Compound  Symmetry  Theory  Result
In2PbP2  Cmcm, No. 63  PET-OMat-S (machine-learned potential)  conventional cell volume 516.4 Å³; number of atoms in the cell 20
NiSi  Fm-3m  MACE-MPA-0 (machine-learned potential)  unit cell volume 105.4 Å³; number of formula units Z 4
Ni2Cu2InGa  P-6m2, No. 187  MACE-MPA-0 (machine-learned potential)  conventional cell volume 82.02 Å³; number of formula units Z 1
GaGeTe (gallium germanium telluride)  R-3m, No. 166  DFT (PBE)  unit cell volume (hexagonal axes, 18 atoms) 552.2 Å³; volume per atom 30.68 Å³
ZrWSi  Ima2, No. 46  GAM  cell volume 193.6 Å³; number of atoms in the cell 12
PdPtNi2Ge2Si2  Pm  DFT (PBEsol)  unit cell volume (Z = 1) 112.0 Å³
Pt2PdSi  P21/m, No. 11  DFT (PBEsol)  volume of the unit cell 126.1 Å³; number of formula units Z 2
MgTl2SiTe3Se  Cm, No. 8  AM05  unit cell volume (Z = 2) 488.2 Å³; volume per atom 30.51 Å³
Zr2C  P-3m1  DFT (PBEsol)  unit cell volume 50.71 Å³; number of formula units Z 1
Li4HfPtO6  C2, No. 5  DFT (r2SCAN)  unit-cell volume (Z = 2) 229.4 Å³
SnSi3  Cm, No. 8  HISS+SOC  unit cell volume 185.1 Å³; number of formula units Z 2
NaInTe2  P-3m1, No. 164  DFT (PBEsol)  unit cell volume 118.6 Å³; number of formula units Z 1
Ag5F4Cl  I4/m  DFT (PBEsol)  unit cell volume 302.1 Å³; number of formula units Z 2
Ba2NaO3  Immm, No. 71  DFT (r2SCAN)  conventional cell volume 222.4 Å³; number of formula units Z 2
SiTe (silicon monotelluride)  R-3m, No. 166  r2SCAN+rVV10  cell volume (hexagonal axes, 12 atoms) 310.2 Å³
Al5P2AsSb2  I-4m2  mBEEF  unit cell volume 484.0 Å³; number of formula units Z 2; volume per atom 24.20 Å³
ordered TaWS3.5Se0.5  Cm, No. 8  rVV10  unit-cell volume 470.0 Å³; number of atoms in the cell 24
Sc2Ti3CH2  R-3m, No. 166  DFT (PBEsol)  unit cell volume (hexagonal axes, Z = 3) 322.3 Å³
MgCuF4  Cmmm, No. 65  DFT (PBE)  cell volume (Z = 2) 138.8 Å³
ordered In0.25Ga0.5Al0.25P  Amm2, No. 38  DFT (r2SCAN)  volume of the unit cell 691.5 Å³; number of atoms in the cell 32
Bi12SbO20  I23  DFT (r2SCAN)  conventional cell volume 1099 Å³; number of atoms in the cell 66
CsRbO  R3m, No. 160  hybrid DFT (HSE06)  conventional cell volume (hexagonal axes, Z = 3) 309.6 Å³; volume per atom 34.40 Å³
CuIn3As2Se2  P-4m2  PET-MAD-S 1.6 (machine-learned potential)  conventional cell volume 211.6 Å³; number of formula units Z 1
TiTa2NiAl8  Pmm2, No. 25  PET-OMat-S (machine-learned potential)  volume of the unit cell (Z = 1) 185.5 Å³; volume per atom 15.46 Å³
Ca3Hf2ZrN6  C2/m, No. 12  DFT (PBEsol)  conventional cell volume (Z = 2) 308.0 Å³; volume per atom 12.83 Å³
hexagonal lanthanum(III) oxide  -  MACE-MPA-0 (machine-learned potential)  conventional cell volume (Z = 1) 82.57 Å³; volume per atom 16.51 Å³
Mg4In4Ga  I4/mmm, No. 139  DFT (r2SCAN)  volume of the unit cell 406.8 Å³; number of formula units Z 2
GaCrSe3  Pnma  DFT (r2SCAN)  cell volume V 482.8 Å³; number of atoms in the cell 20
GaCrTeO6  P42nm  DFT (r2SCAN)  conventional cell volume (18 atoms) 186.8 Å³
Ag2PbSnCl6  R3, No. 146  r2SCAN+SOC  cell volume V (hexagonal axes) 843.3 Å³; number of atoms in the cell 30
SbGaN2  R-3m, No. 166  DFT-LDA  conventional cell volume (hexagonal axes, Z = 3) 145.8 Å³
CuNiPd3Se4  P21, No. 4  DFT (r2SCAN)  volume of the unit cell 327.4 Å³; number of atoms in the cell 18; volume per atom 18.19 Å³